Computed values

Sn2Sb2Te5 (P-3m1, trigonal) by r2SCAN+rVV10 → calculated band gap including spin-orbit coupling 0.00 eV
ScMgIr2 (Fm-3m) by DFT (r2SCAN) → calculated band gap including spin-orbit coupling 0.00 eV
MnFePt2 (P4/mmm) by DFT (r2SCAN) → calculated band gap including spin-orbit coupling 0.00 eV
La5Cu2Au5 (C2/m, monoclinic) by DFT (r2SCAN) → calculated band gap including spin-orbit coupling 0.00 eV
Zn2InSbO6 (R3), temperature: 300, bands: hse06, carriers: electrons, doping: 19 by derived from HSE06 and from r2SCAN's bands fitted to HSE06's (with spin-orbit coupling) → calculated band gap including spin-orbit coupling 3.11 eV
Sr4AuN2 (Cmcm, orthorhombic) by hybrid DFT (HSE06) → calculated band gap including spin-orbit coupling 0.00 eV
eta-Ta2N3 by hybrid DFT (HSE06) → calculated band gap including spin-orbit coupling 0.00 eV
Ta7Mn6 (R-3m, rhombohedral) by DFT (r2SCAN) → calculated band gap including spin-orbit coupling 0.00 eV
LaScPt2Ga (I-4m2) by DFT (r2SCAN) → calculated band gap including spin-orbit coupling 0.00 eV
Hf3V8Mo (P3m1, trigonal) by DFT (r2SCAN) → calculated band gap including spin-orbit coupling 0.00 eV
La2Pd4GaSb3 (P-4m2, tetragonal) by hybrid DFT (HSE06) → calculated band gap including spin-orbit coupling 0.00 eV
ZnxMg1−xTiO3 (x = 0.5) (R-3, rhombohedral), random substitutional alloy by hybrid DFT (HSE06) → calculated band gap including spin-orbit coupling 4.90 eV, calculated minimum direct band gap 4.97 eV, calculated band gap bowing parameter 0.64 eV
MgMnIr2 (P4/mmm, tetragonal) by DFT (r2SCAN) → calculated band gap including spin-orbit coupling 0.00 eV
Ca3Ir4Ga7 (C2/m, monoclinic) by DFT (r2SCAN) → calculated band gap including spin-orbit coupling 0.00 eV
Y3IrGa3Ge2 (P-62m, hexagonal) by DFT (r2SCAN) → calculated band gap including spin-orbit coupling 0.00 eV
Sc4GeTeSe2 (P2/m, monoclinic) by hybrid DFT (HSE06) → calculated band gap including spin-orbit coupling 0.00 eV
WMoCo2P4 (P-6m2) by DFT (r2SCAN) → calculated band gap including spin-orbit coupling 0.00 eV
Zr5Bi3P (P63/mcm) by DFT (r2SCAN) → calculated band gap including spin-orbit coupling 0.00 eV
TbAuIn (P-62m, hexagonal) by DFT (r2SCAN) (remark: 4f levels left out) → calculated band gap including spin-orbit coupling 0.00 eV
Ru2TiSn (P4/mmm, tetragonal) by hybrid DFT (HSE06) → calculated band gap including spin-orbit coupling 0.00 eV
Ca3Pt8Bi (R3m, rhombohedral) by DFT (r2SCAN) → calculated band gap including spin-orbit coupling 0.00 eV
TaNb6Rh (Amm2, orthorhombic) by DFT (r2SCAN) → calculated band gap including spin-orbit coupling 0.00 eV
InAlSn (F-43m, cubic) by DFT (r2SCAN) → calculated band gap including spin-orbit coupling 0.00 eV
Hf4C2S (R-3m) by DFT (r2SCAN) → calculated band gap including spin-orbit coupling 0.00 eV
ScPt6Sb (P4/mmm) by hybrid DFT (HSE06) → calculated band gap including spin-orbit coupling 0.00 eV
Sr4Ce3PaN8 (R-3m, rhombohedral) by DFT (r2SCAN) → calculated band gap including spin-orbit coupling 0.00 eV
Sr2NiPtAl4 (Amm2) by DFT (r2SCAN) → calculated band gap including spin-orbit coupling 0.00 eV
Ti2Ta4Al3C3 (C2/c, monoclinic) by DFT (r2SCAN) → calculated band gap including spin-orbit coupling 0.00 eV
Li4Dy3BiS8 (R-3m, rhombohedral) by hybrid DFT (HSE06) (remark: 4f levels left out) → calculated band gap including spin-orbit coupling 2.63 eV
Co4RhIr3 (C2/m, monoclinic) by DFT (r2SCAN) → calculated band gap including spin-orbit coupling 0.00 eV
PrTe2Se (Cmcm, orthorhombic) by r2SCAN+rVV10 (remark: 4f levels left out) → calculated band gap including spin-orbit coupling 0.00 eV
HfTa3B4 (Pmm2, orthorhombic) by DFT (r2SCAN) → calculated band gap including spin-orbit coupling 0.00 eV